Crystal; Space group; Functional; Refractive-index anisotropy Δn at 589 nm (when below the direct energy gap); Refractive index at 589 nm (for photon energies below the direct gap)
Hg3Ge3Si5O17; P1; r²SCAN with independent particles and HSE06's gap, at 589 nm; 0.443; 1.77
Zn4Ge3Mo3O16; Pmc21; r²SCAN with independent particles and HSE06's gap, at 589 nm; 0.400; 2.38
AgNbMoO6; P-1; r²SCAN with independent particles and HSE06's gap, at 589 nm; 0.372; 2.41
CuGa5Ti2O12; Pbam; r²SCAN with independent particles and HSE06's gap, at 589 nm; 0.138; 2.14